Calculated properties

According to r2SCAN+rVV10, the TiAl-terminated Ti3AlN(001)–Ag(111) interface has a work of separation (WoS) of 2.50 J m-2, a min(W_sep, 2γ_metal) of 2.48 J m-2, a contact angle θ of 0 deg and an interfacial separation of 2.34 Å.
At the DFT (r2SCAN) level, Y2ScPtAu2In3 (Amm2) shows a σ_abs/V for a small spherical nanoparticle in water at λ = 400–700 nm of 15 μm²/μm³ and a σ_abs/V for a small spherical nanoparticle in water at λ = 700–1350 nm of 5.1 μm²/μm³.
According to r2SCAN+rVV10 with HSE06 band edges, a Fe atom occupying a Sn lattice site (Fe_{Sn}) in 4H-SnS2 (P63mc, No. 186) (Δμ at the growth limit of lowest defect ΔH_f) has a defect formation energy at mid-gap of 1.16 eV.
According to r2SCAN+DMFT at 600 K with a fixed double counting, paramagnetic, Pd3Co2Ge3 (P63/mcm, No. 193) (double counting: fixed, bands: r2scan, kelvin: 600) has a paramagnetic DMFT band gap of 0.0 eV, a correlation-induced mass enhancement calculated with DMFT of 1.39, a γ per formula unit (DMFT) of 12.3 mJ/(mol K²), a largest PM-state long-lived site magnetic moment along one axis calculated with DMFT of 0.24 Bohr magnetons and a maximum DMFT instantaneous local moment √⟨m_z²⟩ of 1.40 Bohr magnetons.
According to DFT (r2SCAN), Zn11PdBa (C2/m, No. 12) has a V_zz at the Ba nucleus of 8.41 ×10²¹ V/m², an asymmetry parameter of the electric field gradient at Ba of 0.62, a magnitude of the Ba quadrupole coupling constant of 48.0 MHz, a Ba NQR frequency ν_NQR (highest line) of 25.5 MHz, a V_zz at the Pd nucleus of -1.05 ×10²¹ V/m² and an asymmetry parameter of the electric field gradient at Pd of 0.45.
According to r2SCAN+rVV10, Rb6OBr4 (R-3c, No. 167) (T = 300 K) has a median mean free path Λ of thermal energy carriers of 6.9 nm, a median heat-carrier speed of 1.4 km/s and a median lifetime of heat-carrying phonons of 4.4 ps.
According to r2SCAN with HSE06 band edges, a N atom occupying an O lattice site (N_{O}) in Ta2Ca4O9 (P21/c, No. 14) (4e (0.48, 0.21, 0.22), under optimal growth conditions for forming this defect) (remark: further charges may be stable) has a defect formation energy at mid-gap of 1.47 eV.
At the r2SCAN with HSE06 band edges level, Ge on Al's site in CuAlGeS4 (I-4) shows a free-to-bound emission linewidth at room temperature (hole capture in charge state 0) of 0.42 eV.
According to DFT (r2SCAN), CaZn10Ga2 (Fmmm) has a worst-axis resistivity scaling figure of merit ρ_0 × λ of 19.0 ×10⁻¹⁶ Ω m².
According to r2SCAN+U+rVV10, TiKCl4 (C2/c, No. 15) has a saturation magnetization of 0.061 T.
According to DFT (r2SCAN), Mo6AgSe4S4 (P1, No. 1) has an atomic volume of 20 A^3/atom.
At the DFT (r2SCAN) level, YPt2Zn (Pnma) shows a Pt–Zn nearest-neighbor distance of 2.53 Å and an Y–Zn nearest-neighbor distance of 2.96 Å.